{"formula": "Ba₂La₂O₅", "sg": "Pnma, no. 62", "xc": "DFT-r2SCAN", "phonon cut-off frequency ν_max [1/cm]": 570, "phonon band center [1/cm]": 211, "first-moment Debye temperature [K]": 404, "largest gap in the vibrational density of states (VDOS) [1/cm]": 67, "ZPE [meV per atom]": 39.2, "specific heat at constant volume at 298 K [J/g·K]": 0.318}